At the HSE06 hybrid DFT level, Rb2LuGaBr3Cl3 (P1) shows a largest normal-mode wavenumber at the simulation cell's Brillouin-zone center of 248.1 1/cm.

At the r2SCAN meta-GGA level, B2 InLa shows a largest normal-mode wavenumber at the simulation cell's Brillouin-zone center of 108.5 1/cm and an isotropic Poisson ratio (VRH) of 0.318.

At the r2SCAN meta-GGA level, CsCuClI (Cmcm) shows a largest normal-mode wavenumber at the simulation cell's Brillouin-zone center of 232.5 1/cm.

At the r2SCAN meta-GGA level, InNaCs2Br5Cl (I4mm) shows a largest normal-mode wavenumber at the simulation cell's Brillouin-zone center of 242.3 1/cm and an alloy formation enthalpy from the Fm-3m parent compounds Cs2NaInCl6 and Cs2NaInBr6 of 2.265 meV per atom.

At the PET-MAD-S 1.6+D3(BJ) (machine-learned potential) level, CdZnTe2 (Cm) shows a largest normal-mode wavenumber at the simulation cell's Brillouin-zone center of 181.8 1/cm.

At the PET-MAD-S 1.6+D3(BJ) (machine-learned potential) level, TaNb2VS10 (Pm) shows a largest normal-mode wavenumber at the simulation cell's Brillouin-zone center of 605.0 1/cm.

According to PET-MAD-S 1.6 (machine-learned potential), Ir2Cu3 (C2/m) has a largest normal-mode wavenumber at the simulation cell's Brillouin-zone center of 246.3 1/cm.

According to r2SCAN+D3(BJ), titanium dioxide (Fd-3m) has a largest normal-mode wavenumber at the simulation cell's Brillouin-zone center of 1015 1/cm.

According to r2SCAN meta-GGA, gallium tantalate (C2/m) has a largest normal-mode wavenumber at the simulation cell's Brillouin-zone center of 938.5 1/cm.

According to PET-OMat-S (machine-learned potential), Sn2Ge3Se2TeS2 (Cm) has a largest normal-mode wavenumber at the simulation cell's Brillouin-zone center of 229.6 1/cm.

According to SevenNet-0 (machine-learned potential), W2N (Pmmn) has a largest normal-mode wavenumber at the simulation cell's Brillouin-zone center of 595.3 1/cm.

According to GGA-PBEsol, wurtzite magnesium sulfide (P6_3mc) has a largest normal-mode wavenumber at the simulation cell's Brillouin-zone center of 348.4 1/cm.